Simulation summary

DFT (r2SCAN) run on La₆Pd₂Au [Immm, orthorhombic] finished: ΔE_hull = 45 meV per atom, E_coh = 4.47 eV per atom, density of states at the Fermi energy = 0.93 per eV per atom, unrenormalised electronic heat capacity coefficient = 19.62 mJ/(mol K²), mass density = 7.65 g/cc, formation enthalpy with spin-orbit coupling = -0.560 eV per atom
r²SCAN, quasi-harmonic to first order, at constant pressure, with the electrons' part, if any run on Nb₃Te₄ [P6₃/m, hexagonal] finished: r2SCAN isobaric heat capacity at room temperature = 170.8 J/(mol K)
harmonic phonons (r²SCAN+U, with PBEsol+U's Born charges) run on nickel germanate (Ni2GeO4) [Fd3̄m, cubic] finished: r2SCAN+U top-to-bottom frequency ratio of the first phonon gap (1 if gapless) = 1.27, zero-point vibrational energy (ZPVE) calculated with r2SCAN+U = 71.8 meV per atom, vibrational entropy at 298 K (r2SCAN+U) = 115.5 J/(mol K), vibrational heat capacity Cv at 298 K from r2SCAN+U harmonic phonons = 129.5 J/(mol K)
DFT (r2SCAN) run on Dy₂Au₂Sn [P4₂/mnm, tetragonal] (remark: 4f levels left out) finished: ΔE_hull = 40 meV per atom, density of states at the Fermi energy = 0.33 per eV per atom, unrenormalised electronic heat capacity coefficient = 3.95 mJ/(mol K²), mass density = 12.04 g/cc, formation enthalpy with spin-orbit coupling = -0.945 eV per atom
PBEsol+DMFT run on TiTaPtAl₅ [P4/mmm, tetragonal] finished: Sommerfeld coefficient γ = 19.400 mJ/(mol K²)
DFT (r2SCAN) run on BaPtH₄ [Immm, orthorhombic] finished: molar heat capacity at constant volume at 50 K = 34.2 J/(mol K), molar heat capacity at constant volume at 100 K = 46.8 J/(mol K), molar heat capacity at constant volume at 200 K = 62.4 J/(mol K), molar heat capacity at constant volume at 298 K = 77.4 J/(mol K), molar heat capacity at constant volume at 600 K = 108.6 J/(mol K), molar heat capacity at constant volume at 1000 K = 128.4 J/(mol K)
DFT (r2SCAN) run on CsCl-type YAu finished: ΔE_hull = 41 meV per atom, E_coh = 4.69 eV per atom, density of states at the Fermi energy = 0.51 per eV per atom, unrenormalised electronic heat capacity coefficient = 2.40 mJ/(mol K²), mass density = 10.3 g/cc, formation enthalpy with spin-orbit coupling = -0.945 eV per atom
PBEsol+DMFT run on TiCo₃ [I4/mmm, tetragonal] finished: Sommerfeld coefficient γ = 26.460 mJ/(mol K²)